Simulation summary

formula, space group, case, functional, remark, result, expt.
YGa₆(100) surface, #125, "top layer a half layer of YGa₂, then 2 Ga", DFT-r2SCAN, -, tensile surface stress averaged over directions 0.3 N/m, -
Zr₂Zn₂Sn, #65, -, DFT-r2SCAN, -, plasma frequency 3.08 eV; rms Fermi velocity 3.79 ×10⁵ m/s; resistivity times mean free path 22.6 ×10⁻¹⁶ Ω m²; lowest plasma frequency 2.77 eV; highest plasma frequency 3.56 eV; resistivity times mean free path along best axis 19.5 ×10⁻¹⁶ Ω m², -
Cs₄Ag₃CaF₁₂, #229, -, DFT-r2SCAN, -, "electrons per atom (filled shells, Cs 5p) 5.9; band centre from the Fermi level (filled shells, Cs 5p) -6.29 eV; electrons per atom (filled shells, Ag 4d) 9.4; band centre from the Fermi level (filled shells, Ag 4d) -2.73 eV; electrons per atom (filled shells, F 2p) 5.7; band centre from the Fermi level (filled shells, F 2p) -3.15 eV", -
CsICl₄, #15, -, r2SCAN+rVV10, -, energy above hull 0.0 meV/atom; cohesive energy 2.35 eV/atom; density 3.40 g/cm³; formation energy with spin-orbit coupling -1.104 eV/atom, CsICl4 (phase not stated): density 3.374 g/cm³ (263 K)
Ca₄NiAu, #15, -, DFT-r2SCAN, -, net magnetic moment 0.00 μB per atom, -
Nb₂InB, #194, -, DFT-r2SCAN, -, unscreened plasma energy of free electrons 2.99 eV; lowest plasmon 18.47 eV; sunlight absorbed by an opaque piece 49 %; daylight through a 10 nm film 26 %; width of hyperbolic range 0.00 eV; mean interband ε2 from 800 to 2500 nm 31, -
CaBe2N2, I4/mcm, "gap: HSE06, wavelength: 589, thickness: 500", "r2SCAN with independent particles and HSE06's gap, where absorption reaches 1 per μm", "by direct transitions alone, 0.82 eV above the indirect gap", photon energy at which absorption reaches 1 per μm 4.50 eV, -
SrAgAl, P21/c, -, DFT-r2SCAN, "metallic, and in good metals electrons carry most of the heat", bulk over shear modulus 2.51; longitudinal sound speed 3.69 km/s; transverse sound speed 1.88 km/s; mean sound speed 2.11 km/s; Debye temperature 212 K; minimum lattice thermal conductivity 0.47 W/(m K), -